Calculated properties

PBE+U predicts that Li5NiSi2O8 (space group C2) has a net magnetic moment of 3.01 μB/formula unit. r2SCAN+rVV10 predicts that Rb4Au3Se3Br (space group P-6m2) has a net magnetic moment of 0.00 μB/formula unit. LDA predicts that Ni3Au (space group P63/mmc) (remark: another spin order may be lower) has a net magnetic moment of 1.54 μB/formula unit. r2SCAN gives LiLaCd$_2$ (space group Fm$\bar{3}$m) a net magnetic moment of 0.00 μB/formula unit. TASK predicts that Fe$_2$Co$_3$ (space group P3m1) (remark: another spin order may be lower) has a net magnetic moment of 10.96 μB/formula unit. r2SCAN+rVV10 predicts that CuSe2 (space group P1) has a net magnetic moment of 0.00 μB/formula unit. r2SCAN gives Ta$_2$Zn$_3$Al$_{14}$Si (space group P4/mmm) a net magnetic moment of 0.00 μB/formula unit. r2SCAN predicts that SrCaMg$_2$Ni (space group P4/mmm) has a net magnetic moment of 0.57 μB/formula unit. r2SCAN gives Sc$_2$Co$_3$RhSn$_2$ (space group Fmmm) (remark: another spin order may be lower) a net magnetic moment of 2.01 μB/formula unit. r2SCAN+rVV10 gives Mg$_2$TeSe (space group P3m1) a net magnetic moment of 0.00 μB/formula unit. PBEsol predicts that U2Cu2In (space group P4/mbm) (remark: not the ground state) has a net magnetic moment of 5.60 μB/formula unit. RPBE gives C15 ZrV$_2$ (space group Fd$\bar{3}$m) a net magnetic moment of 0.00 μB/formula unit. HSE06 predicts that Be8GeSi7As4P12 (space group P1) has a net magnetic moment of 0.00 μB/formula unit. revPBE predicts that rutile-type ruthenium(IV) oxide has a net magnetic moment of 0.00 μB/formula unit. r2SCAN+rVV10 gives thallium gallium diselenide (space group P$\bar{4}$m2) a net magnetic moment of 0.00 μB/formula unit. PBEsol gives V$_{15}$Bi (space group Fm$\bar{3}$) a net magnetic moment of 0.00 μB/formula unit. r2SCAN predicts that V$_4$Ru$_5$Zn (space group P4/mmm) (remark: the magnetic order is undecided) has a net magnetic moment of 1.52 μB/formula unit. r2SCAN gives Mn$_4$Ir$_3$Al$_4$ (space group P4/mmm) a net magnetic moment of 0.85 μB/formula unit. r2SCAN+U gives CsVF$_4$ (space group P4/mmm) a net magnetic moment of 0.00 μB/formula unit. r2SCAN+rVV10 predicts that scandium oxybromide (space group Pmmn) has a net magnetic moment of 0.00 μB/formula unit. revPBE+D3 predicts that C15 TaV$_2$ (space group Fd$\bar{3}$m) has a net magnetic moment of 0.00 μB/formula unit. rev-vdW-DF2 gives Bi$_2$Sb$_2$Te$_3$ (space group R$\bar{3}$m) a net magnetic moment of 0.00 μB/formula unit. PBE gives TiFePtNi (space group Pmmm) a net magnetic moment of 1.85 μB/formula unit. r2SCAN predicts that Fe$_6$CoGe (space group R$\bar{3}$m) has a net magnetic moment of 17.65 μB/formula unit. r2SCAN+rVV10 gives Ag$_3$Ge$_2$Si$_3$P$_6$ (space group I$\bar{4}$3m) a net magnetic moment of 0.00 μB/formula unit. r2SCAN+rVV10 predicts that K$_4$HgAs$_2$ (space group R$\bar{3}$m) has a net magnetic moment of 0.00 μB/formula unit. r2SCAN+rVV10 predicts that BaSnO$_2$S (space group P4/mmm) has a net magnetic moment of 0.00 μB/formula unit. r2SCAN+rVV10 gives GeSiN$_2$ (space group P3m1) a net magnetic moment of 0.00 μB/formula unit. r2SCAN gives Ni2Pt (space group Immm) a net magnetic moment of 2.03 μB/formula unit. r2SCAN predicts that PtFe$_4$O$_5$ (space group P2/m) (remark: another spin order may be lower) has a net magnetic moment of 3.7 μB/formula unit. r2SCAN predicts that Sr$_2$ZrTeO$_6$ (space group C2/m) has a net magnetic moment of 0.00 μB/formula unit. PBE gives BaAu$_3$Ge (space group I4mm) a net magnetic moment of 0.00 μB/formula unit.